{"formula": "zinc-blende MgTe", "xc": "a calculation of effective masses (r2SCAN on HSE06's structure, without spin-orbit coupling)", "holes' distance to the next band at their edge [eV]": 0.00}